Computed values

| crystal | symmetry | functional | unit cell volume [Å³] | number of formula units Z |
|---|---|---|---|---|
| C1 Ge7 | Cm | MACE-MPA-0 (machine-learned potential) | 323.9 | 2 |